DFT results

| formula | space group | method | DOS within ~0.4 eV of EF [states/eV per atom] | DOS spin polarization near EF [%] | maximum spin magnetic moment on a single atom [μB] |
|---|---|---|---|---|---|
| Hf3Ti2NbO10 | Cm, no. 8 | GGA-PBEsol | 0.330 | 40.47 | 0.861 |